rhombohedral V2O3: calculated and measured properties

### Lattice constant a
| source | value | notes |
|---|---|---|
| r2SCAN+D3 | 4.937 Å | calculated |
| rev-vdW-DF2 | 4.851 Å | calculated |
| MS2 | 5.016 Å | calculated |
| HSEsol | 4.961 Å | calculated |
| vdW-DF2 | 5.027 Å | calculated |
| HSE06 | 5.014 Å | calculated |
| r2SCAN | 4.973 Å | calculated |
| r2SCAN0 | 5.021 Å | calculated |
| B3LYP | 5.057 Å | calculated |
| PBE | 4.892 Å | calculated |
| PBE0 | 5.016 Å | calculated |
| revPBE+D3 | 4.845 Å | calculated |
| PBEsol | 4.775 Å | calculated |
| r2SCAN+D4 | 4.943 Å | calculated |
| expt. | 4.952 Å | corundum, 298 K |
| expt. | 4.951 Å | corundum |

### C44
| source | value | notes |
|---|---|---|
| PBE | 131 GPa | calculated |
| SCAN | 116 GPa | calculated |
| r2SCANh | 110 GPa | calculated |
| vdW-DF-cx | 162 GPa | calculated |
| revPBE+D3 | 137 GPa | calculated |
| PBE0 | 97.5 GPa | calculated |
| rev-vdW-DF2 | 136 GPa | calculated |
| r2SCAN | 96.4 GPa | calculated |
| HSE06 | 97.8 GPa | calculated |
| PBEsol | 166 GPa | calculated |
| optB88-vdW | 133 GPa | calculated |
| PBE+D3 | 138 GPa | calculated |
| rVV10 | 126 GPa | calculated |
| LDA | 152 GPa | calculated |
| expt. | 80 GPa | high-temperature metallic phase, 273 K |

### Cohesive energy
| source | value | notes |
|---|---|---|
| r2SCAN+rVV10 | 6.39 eV/atom | calculated |
| r2SCAN | 6.23 eV/atom | calculated |
| PBE | 6.3 eV/atom | calculated |
| expt. | 6.21 eV per atom | heats of formation |

### Debye temperature
| source | value | notes |
|---|---|---|
| HSE06 | 685 K | calculated |
| vdW-DF2 | 654 K | calculated |
| PBE+D3 | 677 K | calculated |
| r2SCAN+D4 | 660 K | calculated |
| PBE+U | 649 K | calculated |
| HSEsol | 695 K | calculated |
| LDA | 711 K | calculated |
| r2SCANh | 697 K | calculated |
| r2SCAN+D3 | 662 K | calculated |
| PBEsol | 747 K | calculated |
| PBE | 674 K | calculated |
| PBE0 | 685 K | calculated |
| revPBE | 666 K | calculated |
| r2SCAN | 657 K | calculated |
| expt. | 580 K | - |
| expt. | 621.3 K | α-Al2O3 type (trigonal), single crystal, 273 K, from elastic constants, from Hill average moduli, ultrasonic pulse |

### C12
| source | value | notes |
|---|---|---|
| HSE06+D3 | 164 GPa | calculated |
| HSE06 | 156 GPa | calculated |
| PBEsol | 163 GPa | calculated |
| r2SCAN | 116 GPa | calculated |
| rev-vdW-DF2 | 133 GPa | calculated |
| vdW-DF-cx | 158 GPa | calculated |
| BEEF-vdW | 127 GPa | calculated |
| rVV10 | 134 GPa | calculated |
| PBE | 130 GPa | calculated |
| LDA | 164 GPa | calculated |
| vdW-DF2 | 124 GPa | calculated |
| optB86b-vdW | 134 GPa | calculated |
| PBE0 | 157 GPa | calculated |
| r2SCAN+D4 | 120 GPa | calculated |
| expt. | 71 GPa | trigonal, single crystal, 293 K, ultrasonic |
| expt. | 71.5 GPa | high-temperature metallic phase, 298 K |

### Transverse speed of sound
| source | value | notes |
|---|---|---|
| AM05 | 4.76 km/s | calculated |
| PBE+D3 | 4.37 km/s | calculated |
| r2SCAN+D4 | 4.27 km/s | calculated |
| optB88-vdW | 4.39 km/s | calculated |
| SCAN | 4.5 km/s | calculated |
| r2SCAN+U | 4.46 km/s | calculated |
| r2SCAN+rVV10 | 4.27 km/s | calculated |
| PBEsol | 4.78 km/s | calculated |
| LDA | 4.51 km/s | calculated |
| RPBE | 4.34 km/s | calculated |
| BEEF-vdW | 4.33 km/s | calculated |
| PBE | 4.38 km/s | calculated |
| r2SCAN+D3 | 4.27 km/s | calculated |
| r2SCAN | 4.25 km/s | calculated |
| expt. | 4.058 km/s | α-Al2O3 type (trigonal), single crystal, 273 K, Hill average, ultrasonic pulse |